DFT results

Within r2SCAN meta-GGA, BaGeTeO6 [P312] is found to have a unit-cell volume of 132.2 Å³ and a number of formula units Z of 1.
Within r2SCAN meta-GGA, Na2(BF4)(BH4) [P1] is found to have a unit cell volume (Z = 1) of 125.5 Å³.
Nd2BiO2 [I4/mmm] was studied in MACE-MPA-0 (machine-learned potential), where its volume of the unit cell equals 226.8 Å³, its number of formula units Z equals 2 and its volume per atom equals 22.68 Å³.
Within HSE06 hybrid DFT, YTiOsO6 [P312] is found to have a volume of the unit cell of 109.8 Å³ and a number of formula units Z of 1.